Simulation summary

According to r²SCAN, TiRe2 (I4/mmm) has a resistivity at 300 K of a square wire 8 nm wide in r2SCAN of 21.0 μΩ cm. According to r²SCAN, tetragonal YScSb$_2$ (P4/mmm, tetragonal) has a resistivity at 300 K of a square wire 8 nm wide in r2SCAN of 70.5 μΩ cm. At the r²SCAN level, orthorhombic La$_4$As$_3$Te (Cmmm, orthorhombic) shows a resistivity at 300 K of a square wire 8 nm wide in r2SCAN of 54.0 μΩ cm. At the r²SCAN level, tetragonal Mg$_2$Rh$_4$TlPb (P4/mmm, tetragonal) shows a resistivity at 300 K of a square wire 8 nm wide in r2SCAN of 35.0 μΩ cm. At the r²SCAN level, tetragonal LaRh$_2$Si$_2$ (I4/mmm, tetragonal) shows a resistivity at 300 K of a square wire 8 nm wide in r2SCAN of 23.8 μΩ cm. At the r²SCAN level, tetragonal IrCuBe$_2$ (P4/mmm, tetragonal) shows a resistivity at 300 K of a square wire 8 nm wide in r2SCAN of 19.4 μΩ cm. According to r²SCAN, orthorhombic La$_2$MgCu$_2$ (Cmmm, orthorhombic) has a resistivity at 300 K of a square wire 8 nm wide in r2SCAN of 62.5 μΩ cm. According to r²SCAN, orthorhombic CaRh$_2$B$_2$ (Fddd, orthorhombic) has a resistivity at 300 K of a square wire 8 nm wide in r2SCAN of 63.6 μΩ cm. At the r²SCAN level, rhombohedral YThSb$_2$ (R$\bar{3}$m, rhombohedral) shows a resistivity at 300 K of a square wire 8 nm wide in r2SCAN of 45.3 μΩ cm. At the r²SCAN level, trigonal Sc$_2$NH$_2$ (P$\bar{3}$m1, trigonal) shows a resistivity at 300 K of a square wire 8 nm wide in r2SCAN of 38.2 μΩ cm. According to r²SCAN, Y3InH4 (P4/mmm) has a resistivity at 300 K of a square wire 8 nm wide in r2SCAN of 34.6 μΩ cm. According to r²SCAN, cubic MgZnGe (F$\bar{4}$3m, cubic) has a resistivity at 300 K of a square wire 8 nm wide in r2SCAN of 46.3 μΩ cm. At the r²SCAN level, Y3NiGa5 (P-62m) shows a resistivity at 300 K of a square wire 8 nm wide in r2SCAN of 63.3 μΩ cm. According to r²SCAN, hexagonal BaAu$_2$H (P$\bar{6}$m2, hexagonal) has a resistivity at 300 K of a square wire 8 nm wide in r2SCAN of 34.7 μΩ cm. According to r²SCAN, tetragonal BaNiGeN (P4/nmm, tetragonal) has a resistivity at 300 K of a square wire 8 nm wide in r2SCAN of 91.0 μΩ cm. According to r²SCAN, NbSiB (Cmcm) has a resistivity at 300 K of a square wire 8 nm wide in r2SCAN of 25.0 μΩ cm.